Calculated properties

Crystal; Space group; Method; Result
Ba5 Br5 Ir1; No. 12; r2SCAN+rVV10; magnitude of m_s(Ir) with SOC 0.16 μB
Au1 O1 Sc2 Ti1; No. 123; r²SCAN; magnitude of m_s(Ti) with SOC 0.65 μB
Co1 Cr2 Ir5; No. 38; r²SCAN; "magnitude of m_s(Cr) with SOC 2.26 μB; magnitude of m_s(Co) with SOC 1.92 μB; magnitude of m_s(Ir) with SOC 0.39 μB; total spin moment (SOC included) 0.84 μB per formula unit"
LuNpO4; P4/mmm; r²SCAN; "magnitude of m_s(Np) with SOC 1.79 μB; total spin moment (SOC included) 1.89 μB per formula unit"
I6 In1 Rb2 Ti1; No. 2; r2SCAN+U+rVV10; magnitude of m_s(Ti) with SOC 0.99 μB
O5 Ra4 Rb1; No. 12; r²SCAN; "magnitude of m_s(O) with SOC 0.17 μB; total spin moment (SOC included) 0.86 μB per formula unit"
Ge1 Pu1 Te4 Tl2; No. 10; r2SCAN+rVV10; magnitude of m_s(Pu) with SOC 4.43 μB
Cr2 Np1 Si2; No. 139; r²SCAN; "magnitude of m_s(Np) with SOC 3.24 μB; total spin moment (SOC included) 3.38 μB per formula unit"